When hexagonal Bi<sub>2</sub>Nb<sub>3</sub>S<sub>6</sub> in P6<sub>3</sub>/mcm is calculated with DFT-r2SCAN, the ε<sub>2</sub>^inter(3 eV) is 11 and the ε<sub>2</sub>^inter(5 eV) is 11.
We ran DFT-HSE06 on substitutional Al on the Hf site (AlHf) in orthorhombic Hf<sub>3</sub>O<sub>3</sub>N<sub>2</sub> in Cmcm (on the 4c site with fractional coordinates (0, 0.19, 0.25)) (remark: further charges may be stable) and found that its trap level E<sub>t</sub> − E<sub>v</sub> (-/0) is 0.53 eV and its trap depth E<sub>c</sub> − E<sub>t</sub> (-/0) is 4.05 eV.
When Na2LiNpO4 in P2/m is calculated with DFT-r2SCAN, the m*<sub>h</sub>,b is 7.3 mₑ.
When an orthorhombic ordered Ba<sub>0.5</sub>Ca<sub>0.5</sub>Pd<sub>2</sub>Si<sub>2</sub>(001) slab in Pmma is calculated with DFT-r2SCAN, the surface energy per unit area is 0.87 J/m².